Simulation summary

* Al9 Cr2 [P2_1/c]: PBEsol+SOC (remark: another spin order may be lower) total magnetic moment 1.17 μB/formula unit
* In1 Pd1 Tb1 [P-62m]: r2SCAN meta-GGA (remark: 4f moments left out) total magnetic moment 0.00 μB/formula unit
* Co3 Mn1 Pt2 [C2/m]: HSE06 hybrid DFT (remark: doubtful: the cell isn't fully relaxed; another spin order may be lower) total magnetic moment 11.47 μB/formula unit
* Cd1 P4 [P2_1/c]: HSE06 hybrid DFT total magnetic moment 0.00 μB/formula unit
* Mg2 S2 Se1 Zn1 [Cmc2_1]: r2SCAN meta-GGA total magnetic moment 0.00 μB/formula unit
* Co4 Cr1 [I4/m]: r2SCAN meta-GGA (remark: doubtful) total magnetic moment 4.47 μB/formula unit
* Mn1 O4 Sb2 [Pbcn]: r2SCAN+U total magnetic moment 0.00 μB/formula unit
* Al1 B1 Cu2 S4 [I-4]: r2SCAN+rVV10 total magnetic moment 0.00 μB/formula unit
* Cs2W3Mo3Se3S3 [P-6]: r2SCAN+rVV10 total magnetic moment 0.00 μB/formula unit
* Fe2 Mn1 Sn3 [Cmmm]: LAK total magnetic moment 7.97 μB/formula unit
* MnSe [P63mc]: PBEsol+U (remark: not the ground state) total magnetic moment 5.0 μB/formula unit
* Ca1 O8 Ru2 Sr1 [P-3m1]: r2SCAN meta-GGA total magnetic moment 0.00 μB/formula unit